* ScSe (P-6m2): r²SCAN lowest q = 0 optical phonon frequency ν_opt (minus sign if imaginary) 222.7 cm-1, average linear thermal expansion coefficient at 300 K 12.95 ppm/K, in-plane (⊥ c) coefficient of linear thermal expansion at 300 K 13.90 ppm/K, linear thermal expansion coefficient parallel to the c axis at 300 K 11.06 ppm/K, overall Grueneisen parameter (T = 300 K) 1.704, isobaric heat capacity at 300 K 49.72 J/(mol K)
* Al2Se5 (No. 87): r²SCAN lowest q = 0 optical phonon frequency ν_opt (minus sign if imaginary) 94.65 cm-1, average linear thermal expansion coefficient at 300 K 14.08 ppm/K, in-plane (⊥ c) coefficient of linear thermal expansion at 300 K 17.39 ppm/K, linear thermal expansion coefficient parallel to the c axis at 300 K 7.474 ppm/K, overall Grueneisen parameter (T = 300 K) 0.607, isobaric heat capacity at 300 K 161.77 J/(mol K)
* BeCd2S2Se (No. 44): GGA-PBEsol lowest q = 0 optical phonon frequency ν_opt (minus sign if imaginary) 43.17 cm-1, average linear thermal expansion coefficient at 300 K 4.719 ppm/K, overall Grueneisen parameter (T = 300 K) 0.550, isobaric heat capacity at 300 K 134.34 J/(mol K), S(298.15 K) 192.96 J/(mol K)
* Sc4InN5 (No. 71): r²SCAN lowest q = 0 optical phonon frequency ν_opt (minus sign if imaginary) 120.8 cm-1, average linear thermal expansion coefficient at 300 K 8.034 ppm/K, overall Grueneisen parameter (T = 300 K) 1.819, isobaric heat capacity at 300 K 195.7 J/(mol K), S(298.15 K) 172.6 J/(mol K)